DFT results

O8 Si1 V5 [F-43m]; r2SCAN+U; mean atomic volume: 10.4 Å^3/atom
η-TiNi3 [P63/mmc], T/K = 300; DFT-r2SCAN (remark: metallic, and in good metals electrons carry most of the heat; the lattice part leaves out scattering by electrons, so may be too high); electronic thermal conductivity LσT at 300 K (Wiedemann–Franz): 31 W/(m K); lattice thermal conductivity κ_L: 17 W/(m K); isotope-pure lattice thermal conductivity (LTC): 19 W/(m K); phonon thermal conductivity for a grain size of 100 nm: 12 W/(m K); thermal diffusivity of the lattice: 5.0 mm²/s; volumetric specific heat at constant volume: 3.32 MJ/(m³ K); anharmonic linewidth/frequency (heat-capacity-weighted, %): 0.38